Computed values

formula  space group  functional  energy of the nonpolar reference structure relative to the polar phase [meV/atom]
YZrO3  C2  r2SCAN  192
BiTaW₂O₁₀  Amm2  r2SCAN  63.7